Calculated properties

SOGGA run on LiRhS2 in P-3m1 finished: volume of the conventional unit cell = 60.29 Å³, number of formula units Z = 1